Computed values

Within PBEsol+D3(BJ), Sr2NaO6I (R-3, rhombohedral) is found to have a unit cell volume (hexagonal axes) of 391.7 Å³ and a number of formula units Z of 3.
Ba4TiSn3O12 (Im-3m) was studied in MACE-MPA-0 (machine-learned potential), where its unit cell volume equals 569.0 Å³ and its number of formula units Z equals 2.
WTaS4 (P-6m2) was studied in DFT (LDA), where its unit cell volume (6 atoms) equals 106.8 Å³.
Within DFT-PBEsol, Rb4H3I (Pm-3m, cubic) is found to have a unit cell volume of 293.8 Å³ and a number of formula units Z of 1.
Al12W (Im-3, cubic) was studied in DFT-PBEsol, where its unit cell volume (26 atoms) equals 428.6 Å³.
Within DFT-PBE, HfGeSi2O8 (Cmm2, orthorhombic) is found to have a unit cell volume (24 atoms) of 231.0 Å³.
Cd4SeSTe2 (P4/mmm, tetragonal) was studied in DFT (LDA), where its unit cell volume equals 190.0 Å³ and its number of formula units Z equals 1.
Within PET-MAD-S 1.6 (machine-learned potential), Al (Fm-3m) is found to have a unit cell volume (4 atoms) of 63.72 Å³ and a volume per atom of 15.93 Å³.
Sc2PbSe4 (Pnma, orthorhombic) was studied in hybrid DFT (HSE06), where its unit cell volume (28 atoms) equals 691.0 Å³.
Sn8Mn16Nb7Ta (F-43m, cubic) was studied in DFT (r2SCAN), where its unit cell volume (128 atoms) equals 2158 Å³.
Within rVV10, TaSi3C2Ge2 (P3m1) is found to have a unit cell volume of 125.4 Å³ and a number of formula units Z of 1.
SnPd2Au (P4/mmm, tetragonal) was studied in PET-OMat-S (machine-learned potential), where its unit cell volume (4 atoms) equals 69.21 Å³.
MnP-type PtGe (Pnma, orthorhombic) was studied in hybrid DFT (HSE06), where its unit cell volume equals 129.8 Å³ and its number of formula units Z equals 4.
Within PET-OMAD-S (machine-learned potential), RuYMg (Cmcm, orthorhombic) (remark: doubtful: it relaxed to a cell whose proportions differ from the given one's by over 8%) is found to have a unit cell volume of 464.6 Å³ and a number of atoms in the cell of 24.
Within DFT-PBEsol, Cu3Ru (P-6m2, hexagonal) is found to have a unit cell volume (Z = 1) of 48.27 Å³.
Within SevenNet-0 (machine-learned potential), TaMoNiAl (F-43m) is found to have a unit cell volume (Z = 4) of 238.4 Å³.
Within DFT (r2SCAN), Zn3Be3Se4S2 (Cm) is found to have a unit cell volume (Z = 2) of 450.0 Å³ and a volume per atom of 18.75 Å³.
ZnHgYLa (F-43m, cubic) was studied in MS2, where its unit cell volume equals 413.6 Å³ and its number of atoms in the cell equals 16.
NiAl3 (Pmmm) was studied in EAM (force field), where its unit cell volume equals 55.48 Å³, its number of formula units Z equals 1 and its volume per atom equals 13.87 Å³.
Within MACE-MPA-0 (machine-learned potential), Ru3Co3Lu2B4 (Cmmm, orthorhombic) is found to have a unit cell volume of 288.0 Å³ and a number of atoms in the cell of 24.
In2Zr4CO (P-3m1, trigonal) was studied in r2SCAN+SOC, where its unit cell volume equals 142.9 Å³ and its number of formula units Z equals 1.
SiSn (R3m, rhombohedral) was studied in DFT-PBE, where its unit cell volume (hexagonal axes) equals 838.1 Å³ and its number of formula units Z equals 15.
Within HSE06+D3, CuAu-ordered Ga0.5Al0.5As (P-4m2, tetragonal) is found to have a unit cell volume (4 atoms) of 88.36 Å³ and a volume per atom of 22.09 Å³.
Within TM, Co2GaGe2 (P-3m1) is found to have a unit cell volume of 66.22 Å³, a number of formula units Z of 1 and a volume per atom of 13.24 Å³.
InNa5O4 (Pmmn, orthorhombic) was studied in r2SCAN+D4, where its unit cell volume equals 302.0 Å³ and its number of formula units Z equals 2.
ScTi2Co2Sb3 (Pmn21) was studied in r2SCAN+rVV10, where its unit cell volume equals 300.6 Å³ and its number of formula units Z equals 2.
WP (I41md, tetragonal) was studied in DFT-PBE, where its unit cell volume (8 atoms) equals 117.5 Å³.
Within MACE-MPA-0 (machine-learned potential), Au9Nb2Hf (P-3m1, trigonal) is found to have a unit cell volume of 221.3 Å³ and a number of formula units Z of 1.
Within r2SCAN+U, TlFeO4C (P21/c, monoclinic) is found to have a unit cell volume of 423.4 Å³ and a number of formula units Z of 4.
Within DFT (r2SCAN), MoRh2 (Immm) is found to have a unit cell volume of 85.49 Å³, a number of formula units Z of 2 and a volume per atom of 14.25 Å³.
Within MACE-MPA-0 (machine-learned potential), HgCdMg4As4 (Pm, monoclinic) is found to have a unit cell volume of 224.2 Å³ and a number of formula units Z of 1.
Within r2SCAN+rVV10, In2S (R-3m, rhombohedral) is found to have a unit cell volume (hexagonal axes, Z = 6) of 443.0 Å³.